Calculated properties

rhombohedral Li3LaS3 (#148) by r²SCAN, harmonic, at constant volume → Cv (r2SCAN, harmonic, T = 298 K) 154.7 J/(mol K)
Y6Ni2Ag (Immm) by r²SCAN+DMFT at 600 K with a fixed double counting → DMFT magnetic-ion character of the band-edge states (lesser of the two edge values, 0 if there is no gap or a broad band defines it) 0.00 %, electronic heat capacity coefficient by DMFT 23.4 mJ/(mol K²)
FeRh3Ir (P21/m) by r²SCAN → energy above hull (E_hull) 32 meV per atom, cohesive energy 5.70 eV per atom, density of states at the Fermi level 0.95 per eV per atom, bare Sommerfeld coefficient 11.20 mJ/(mol K²), density ρ 13.6 g/cm³, E_form (SOC) -0.085 eV per atom
RhPSe (P213) by GGA-PBEsol → minimum optical phonon frequency ω_min at the Γ point (imaginary modes negative) 141.3 cm^-1, direction-averaged CLTE at 300 K 6.219 10⁻⁶/K, macroscopic Grüneisen parameter at 300 K 1.407, constant-pressure heat capacity (Cp) at 300 K 65.91 J/(mol K), S_298.15 70.20 J/(mol K)
orthorhombic LaNiGa2 (#65) by r²SCAN → energy above hull (E_hull) 0.0 meV per atom, cohesive energy 4.24 eV per atom, density of states at the Fermi level 0.64 per eV per atom, bare Sommerfeld coefficient 6.04 mJ/(mol K²), density ρ 7.09 g/cm³
orthorhombic Y2Fe2RhIr2B4 (#69) by r²SCAN → energy above hull (E_hull) 90 meV per atom, cohesive energy 6.22 eV per atom, density of states at the Fermi level 0.48 per eV per atom, bare Sommerfeld coefficient 12.5 mJ/(mol K²), density ρ 9.75 g/cm³, E_form (SOC) -0.579 eV per atom
rock-salt YN by r²SCAN → phonon entropy Sph(50 K) 1.6 J/(mol K), phonon entropy Sph(100 K) 9.2 J/(mol K), phonon entropy Sph(200 K) 27.4 J/(mol K), phonon entropy Sph(298 K) 42.6 J/(mol K), phonon entropy Sph(600 K) 74.0 J/(mol K), phonon entropy Sph(1000 K) 98.8 J/(mol K) [measured: standard entropy 37.7 J/(mol K) (298 K)]
half-Heusler ZrPdGe (F-43m) by GGA-PBEsol → minimum optical phonon frequency ω_min at the Γ point (imaginary modes negative) 188.2 cm^-1, direction-averaged CLTE at 300 K 7.600 10⁻⁶/K, macroscopic Grüneisen parameter at 300 K 1.597, constant-pressure heat capacity (Cp) at 300 K 71.28 J/(mol K), S_298.15 96.15 J/(mol K)
AgInS2 (R-3m) by r²SCAN → phonon entropy Sph(50 K) 29.2 J/(mol K), phonon entropy Sph(100 K) 62.0 J/(mol K), phonon entropy Sph(200 K) 112.8 J/(mol K), phonon entropy Sph(298 K) 148.0 J/(mol K), phonon entropy Sph(600 K) 214.8 J/(mol K), phonon entropy Sph(1000 K) 265.2 J/(mol K)
orthorhombic Sr19Cu19O41 (#65) by r²SCAN → energy above hull (E_hull) 24 meV per atom, cohesive energy 4.72 eV per atom, density of states at the Fermi level 0.14 per eV per atom, bare Sommerfeld coefficient 25.3 mJ/(mol K²), density ρ 5.72 g/cm³
trigonal BaSb2O6 (#162) by r²SCAN → CV at 50 K 34.2 J/(mol K), CV at 100 K 72.9 J/(mol K), CV at 200 K 131.4 J/(mol K), CV at 298 K 167.4 J/(mol K), CV at 600 K 207.0 J/(mol K), CV at 1000 K 217.8 J/(mol K)
Cs2SeCl6 (Fm-3m) by r²SCAN+rVV10 → phonon entropy Sph(50 K) 64.8 J/(mol K), phonon entropy Sph(100 K) 155.7 J/(mol K), phonon entropy Sph(200 K) 284.4 J/(mol K), phonon entropy Sph(298 K) 368.1 J/(mol K), phonon entropy Sph(600 K) 522.0 J/(mol K), phonon entropy Sph(1000 K) 635.4 J/(mol K)